With r²SCAN, we obtain for Ag₈Ga₂Zn in C2/m a colour CIELAB (L*) of 90, a colour CIELAB (a*) of -1, a colour CIELAB (b*) of 4 and a colour CIELAB (C*) of 4.